formula & symmetry & functional & result \\
\hline
Y$_2$ScPt$_3$ & Immm & PBEsol, quasi-harmonic to first order, at constant pressure & C$_p$ at 300 K (PBEsol) 149.4 J/(mol K) \\
B20 PdGa & - & a learned potential, quasi-harmonic to first order, at constant pressure, on a structure that the potential relaxed and DFT didn't & molar heat capacity C$_p$ at 300 K using a machine-learning force field 48.8 J/(mol K) \\
cubic perovskite CsCdF3 & - & PBE & lowest zone-center optical phonon frequency (negative if imaginary) 73.27 cm-1; mean linear expansion coefficient α at 300 K 17.26 ppm/K; thermodynamic Grüneisen parameter γ$_{th}$ at 300 K 1.338; C$_p$(300 K) 119.65 J/(mol K); entropy at 298.15 K 188.40 J/(mol K) \\
Al$_5$BN$_6$ & P31m & PET-OMAD-S (machine-learned potential) & mean linear expansion coefficient α at 300 K 3.132 ppm/K; thermodynamic Grüneisen parameter γ$_{th}$ at 300 K 0.805; C$_p$(300 K) 175.3 J/(mol K); entropy at 298.15 K 115.51 J/(mol K) \\